DFT results

1. Lu<sub>3</sub>Ru<sub>2</sub>Al intermetallic (No. 123), (001) biaxial strain, ε<sub>∥</sub> = -3.6%, ε<sub>⊥</sub> = 0: PBEsol+DMFT coefficient of the T-linear term in the electronic heat capacity 6.840 mJ/(mol K²)
2. TiTa (P4/nmm): PBEsol+DMFT coefficient of the T-linear term in the electronic heat capacity 10.466 mJ/(mol K²)
3. hafnium palladium telluride (Hf<sub>2</sub>PdTe<sub>6</sub>) (No. 148): PBEsol+DMFT coefficient of the T-linear term in the electronic heat capacity 7.875 mJ/(mol K²)
4. TiOBr (Pmmn): PBEsol+DMFT coefficient of the T-linear term in the electronic heat capacity 6.450 mJ/(mol K²)
5. CoPt<sub>4</sub>Ni<sub>4</sub> intermetallic (No. 139): PBEsol+DMFT coefficient of the T-linear term in the electronic heat capacity 130.41 mJ/(mol K²)
6. nickel germanide (NiGe) (No. 198): PBEsol+DMFT coefficient of the T-linear term in the electronic heat capacity 1.106 mJ/(mol K²)
7. yttrium cobalt silicide (YCoSi) (No. 129): PBEsol+DMFT coefficient of the T-linear term in the electronic heat capacity 8.070 mJ/(mol K²)
8. W2IrRu (P4/mmm): PBEsol+DMFT coefficient of the T-linear term in the electronic heat capacity 7.216 mJ/(mol K²)